RhCoHfMg (P4mm) was studied in r²SCAN, where its net magnetic moment per formula unit equals 0.00 μB.